Calculated properties

Task: estimate the r²SCAN result for CaFe2S4 (Pmna).
Answer: unit cell volume 329.8 Å³ and number of atoms in the cell 14

Task: estimate the r²SCAN result for Ag2Se (P6222).
Answer: unit cell volume 171.3 Å³ and number of atoms in the cell 9

Task: estimate the PET-OMat-S (machine-learned potential) result for CuRhPt2Al4 (P4mm).
Answer: unit cell volume 113.0 Å³ and number of formula units Z 1

Task: estimate the PBEsol result for Ba2ZrTaO6 (Fm-3m).
Answer: unit cell volume 561.3 Å³, number of formula units Z 4 and volume per atom 14.03 Å³

Q: What does PET-OMat-S (machine-learned potential) give for Ti5Ru3 (Im-3m)?
A: The unit cell volume is 240.6 Å³, the number of atoms in the cell is 16 and the volume per atom is 15.04 Å³.

Q: What does r2SCAN+rVV10 give for C3S2 (Cmce)?
A: The unit cell volume is 409.8 Å³, the number of atoms in the cell is 20 and the volume per atom is 20.49 Å³.

Q: What does r²SCAN give for SmMn2Ga2 (I4/mmm) (remark: not the ground state)?
A: The unit cell volume is 201.6 Å³, the number of formula units Z is 2 and the volume per atom is 20.16 Å³.

Q: What does r²SCAN give for PbZrF8 (P422)?
A: The unit cell volume is 113.5 Å³, the number of formula units Z is 1 and the volume per atom is 11.35 Å³.

Task: estimate the EAM (force field) result for TaAl (Pm-3m).
Answer: unit cell volume (2 atoms) 36.20 Å³

Task: estimate the MEAM (force field) result for CoAl3 (P63/mmc).
Answer: unit cell volume (Z = 2) 116.0 Å³

Q: What does PBE give for Cr2TlB2 (Pnnm)?
A: The unit cell volume is 248.8 Å³ and the number of formula units Z is 4.

Task: estimate the PBEsol result for Ga2B2P3Sb (R3m).
Answer: unit cell volume (hexagonal axes) 416.5 Å³ and number of formula units Z 3

Q: What does PBE give for Ba2HgO (Cmme)?
A: The unit cell volume (Z = 4) is 591.2 Å³.

Q: What does PBE give for delta-WN (P-6m2)?
A: The unit cell volume is 20.75 Å³, the number of formula units Z is 1 and the volume per atom is 10.38 Å³.

Task: estimate the r2SCAN+rVV10 result for PbCu2O2 (C2/c).
Answer: unit cell volume (20 atoms) 292.6 Å³ and volume per atom 14.63 Å³

Task: estimate the r2SCAN+SOC result for ZrIr6Al (P4/mmm).
Answer: unit cell volume 118.3 Å³ and number of formula units Z 1